Calculations on Y2ZnGa3 [P3m1, no. 156] with DFT-r2SCAN yield a volume of the conventional unit cell (Z = 1) of 120.7 Å³.
With DFT (LDA), we obtain for Sr2ZnSe2F2 [P-4m2, no. 115] a volume of the conventional unit cell (Z = 1) of 135.4 Å³.